Computed values

| crystal | space group | system | method | remark | result | experiment |
|---|---|---|---|---|---|---|
| TiTaMoRu | P4mm | - | r²SCAN | - | density of states at the Fermi level 0.76 per eV per atom | - |
| K2PaV2O7 | C2/m | - | r2SCAN+U | - | effective density of states in the valence band at room temperature 9e+19 cm^-3; E(VB) − E(VB−1) in the spin channel of the valence-band maximum 0.28 eV | - |
| BaFe2OS2 | Pmmn | - | r²SCAN | - | principal component of the electric field gradient at the barium site 4.86 ×10²¹ V/m²; EFG asymmetry parameter η at the Ba site 0.59; magnitude of the Ba quadrupole coupling constant 27.7 MHz; max. NQR freq. (Ba) 14.6 MHz; principal component of the electric field gradient at the iron site 6.40 ×10²¹ V/m²; EFG asymmetry parameter η at the Fe site 0.53 | - |
| Sr4Y3F17 | P1 | - | r²SCAN | - | theoretical lowest direct bandgap 7.34 eV | - |
| FeCo2Ga | Fm-3m | +0.8% biaxial strain in the (001) plane | optB86b-vdW | - | magnetic moment per atom 1.3 μB per atom | unstrained FeCo2Ga (Fm-3m): saturation moment per atom 1.29 μB (at 4.2 or 5 K) |
| BaMg7Zn5 | Imm2 | - | r²SCAN | - | stiffness matrix element C44 34.0 GPa; stiffness matrix element C55 28.7 GPa; stiffness matrix element C66 24.0 GPa | - |
| InP | - | complex formed by an O-on-P substitution and a Si-on-In substitution | r²SCAN | - | transition level (2+/0) above Ev 0.46 eV | - |
| quadruple perovskite LaCu3Fe4O12 | - | - | r2SCAN+U | - | electron band mass 16.00 m_0 | - |
| PbSn5S6 | C2/m | - | PET-OMAD-S (machine-learned potential) | - | Voigt–Reuss–Hill shear modulus 25.54 GPa; modulus of elasticity (Hill average) 67.15 GPa; Poisson's ratio νH in the Hill approximation 0.315; isotropic aggregate VP 4.059 km s⁻¹; polycrystalline shear wave velocity 2.110 km s⁻¹; θD from the mean sound velocity 243.9 K | - |
| Sr6SeS5 | C2/m | Nd on Sr's site, site 4i at 0.25 0 0.75, in the growth that favours it most | r2SCAN+rVV10 with HSE06 band edges | further charges may be stable | defect formation energy of the +1 charge state for EF at the valence band edge -2.59 eV | - |
| La2NiRuO6 | R-3 | - | r2SCAN+U | - | magnitude of the Ni quadrupole coupling constant 0.893 MHz; max. NQR freq. (Ni) 0.450 MHz; principal component of the electric field gradient at the ruthenium site -17.4 ×10²¹ V/m²; EFG asymmetry parameter η at the Ru site 0.01; magnitude of the Ru quadrupole coupling constant 194 MHz; max. NQR freq. (Ru) 58.2 MHz | - |
| NbFe3B2 | Cmmm | - | r²SCAN | - | bare plasma frequency ωpl 4.07 eV; root-mean-square Fermi velocity 3.16 ×10⁵ m/s; bulk resistivity × electron mean free path 10.5 ×10⁻¹⁶ Ω m²; lowest free-carrier plasma energy 3.08 eV; maximum plasma frequency 4.80 eV; electrical resistivity times electron mean free path (ρ·λ) for transport along the best axis 8.21 ×10⁻¹⁶ Ω m² | - |